DFT results

RbScTe2 (P63/mmc)
functional: r2SCAN shifted to the HSE06 gap+SOC
ordinary-ray index of refraction at a wavelength of 589 nm: 3.41
refractive index along the c axis at 589 nm: 2.76

AgAuF<sub>3</sub> (Pmmn)
functional: r2SCAN shifted to the HSE06 gap
refractive index along the a axis at 589 nm: 2.02
refractive index n<sub>b</sub> at 589 nm: 2.21
refractive index along the c axis at 589 nm: 14.94

Rb<sub>2</sub>BeO<sub>2</sub> (P2<sub>1</sub>/c)
functional: r2SCAN shifted to the HSE06 gap
refractive index for 589 nm light polarised at an angle of 6° to the a-axis: 1.65
refractive index n<sub>b</sub> at 589 nm: 1.67
refractive index at 589 nm for light polarized nearly perpendicular to the ab plane: 1.68

Ag2CuPS4 (I-4)
functional: r2SCAN shifted to the HSE06 gap
ordinary-ray index of refraction at a wavelength of 589 nm: 2.81
refractive index along the c axis at 589 nm: 2.79

LiCoP2O7 (P21)
functional: r2SCAN+U shifted to the HSE06 gap
589 nm refractive index for polarization 43° off the c-axis: 1.78
refractive index n<sub>b</sub> at 589 nm: 1.90
refractive index for 589 nm light polarised at an angle of 25° to the a-axis: 1.97

RbVS<sub>3</sub> (Cmc2<sub>1</sub>)
functional: r2SCAN+rVV10 shifted to the HSE06 gap
refractive index along the a axis at 589 nm: 3.18
refractive index n<sub>b</sub> at 589 nm: 3.52
refractive index along the c axis at 589 nm: 5.02

rhombohedral Bi3CeTl4S8 (R-3m)
functional: r2SCAN+rVV10 shifted to the HSE06 gap
ordinary-ray index of refraction at a wavelength of 589 nm: 3.42
refractive index along the c axis at 589 nm: 3.53

YAuOTe (P4/nmm)
functional: r2SCAN shifted to the HSE06 gap
ordinary-ray index of refraction at a wavelength of 589 nm: 2.95
refractive index along the c axis at 589 nm: 3.71

SrHgF4 (P4/mmm)
functional: r2SCAN shifted to the HSE06 gap
ordinary-ray index of refraction at a wavelength of 589 nm: 1.63
refractive index along the c axis at 589 nm: 1.62

AgCrHfS<sub>4</sub> (P2/m)
functional: r2SCAN shifted to the HSE06 gap
589 nm refractive index for polarization 36° off the c-axis: 3.22
refractive index for 589 nm light polarised at an angle of 36° to the a-axis: 3.68
refractive index n<sub>b</sub> at 589 nm: 3.68

KTl<sub>2</sub>Sn<sub>2</sub>Br<sub>7</sub> (Imm2)
functional: r2SCAN+rVV10 shifted to the HSE06 gap
refractive index along the a axis at 589 nm: 2.97
refractive index n<sub>b</sub> at 589 nm: 2.41
refractive index along the c axis at 589 nm: 2.35

Sm3TaO7 (Cmcm)
functional: r2SCAN shifted to the HSE06 gap
refractive index along the a axis at 589 nm: 2.08
refractive index n<sub>b</sub> at 589 nm: 2.07
refractive index along the c axis at 589 nm: 2.03

C16H10ClN3O2Zn (P21/m)
functional: r2SCAN+rVV10 shifted to the HSE06 gap
589 nm refractive index for polarization 41° off the c-axis: 1.59
refractive index for 589 nm light polarised at an angle of 28° to the a-axis: 2.11
refractive index n<sub>b</sub> at 589 nm: 2.22

Tl<sub>4</sub>SmDy<sub>3</sub>S<sub>8</sub> (R-3m)
functional: r2SCAN+rVV10 shifted to the HSE06 gap
ordinary-ray index of refraction at a wavelength of 589 nm: 2.73
refractive index along the c axis at 589 nm: 2.82

CeNiPuO<sub>6</sub> (P-31c)
functional: r2SCAN+U shifted to the HSE06 gap
ordinary-ray index of refraction at a wavelength of 589 nm: 2.64
refractive index along the c axis at 589 nm: 2.51

BaLa<sub>2</sub>F<sub>8</sub> (C2/m)
functional: r2SCAN shifted to the HSE06 gap
refractive index at 589 nm nearly parallel to a*: 1.57
refractive index n<sub>b</sub> at 589 nm: 1.59
589 nm refractive index for polarization 8° off the c-axis: 1.59

MgPt(BO<sub>3</sub>)<sub>2</sub> (R-3)
functional: r2SCAN shifted to the HSE06 gap
ordinary-ray index of refraction at a wavelength of 589 nm: 2.17
refractive index along the c axis at 589 nm: 1.96

RbRaUO<sub>4</sub> (I4mm)
functional: r2SCAN+U shifted to the HSE06 gap
ordinary-ray index of refraction at a wavelength of 589 nm: 1.91
refractive index along the c axis at 589 nm: 1.98

K2Al2O(OH)6 (Aea2)
functional: r2SCAN shifted to the HSE06 gap
refractive index along the a axis at 589 nm: 1.51
refractive index n<sub>b</sub> at 589 nm: 1.52
refractive index along the c axis at 589 nm: 1.51

FrMnHP<sub>3</sub>O<sub>10</sub> (C2)
functional: r2SCAN+U shifted to the HSE06 gap
refractive index at 589 nm for light polarized nearly perpendicular to the ab plane: 1.57
refractive index n<sub>b</sub> at 589 nm: 1.67
refractive index for 589 nm light polarised at an angle of 6° to the a-axis: 1.69

C14H6Ag2N2O10U (P-1)
functional: r2SCAN+rVV10 shifted to the HSE06 gap
index of refraction at 26° to the b-axis for a wavelength of 589 nm: 1.69
589 nm refractive index for polarization 32° off the c-axis: 1.94
refractive index for 589 nm light polarised at an angle of 50° to the a-axis: 2.02

CsScTeSe (R3m)
functional: r2SCAN+rVV10 shifted to the HSE06 gap
ordinary-ray index of refraction at a wavelength of 589 nm: 3.29
refractive index along the c axis at 589 nm: 2.71

Na6U2Mo4O21 (P-1)
functional: r2SCAN shifted to the HSE06 gap
index of refraction at 39° to the b-axis for a wavelength of 589 nm: 1.95
refractive index for 589 nm light polarised at an angle of 30° to the a-axis: 1.97
589 nm refractive index for polarization 45° off the c-axis: 2.02

6H-strontium manganite
functional: r2SCAN+U shifted to the HSE06 gap
ordinary-ray index of refraction at a wavelength of 589 nm: 2.50
refractive index along the c axis at 589 nm: 2.61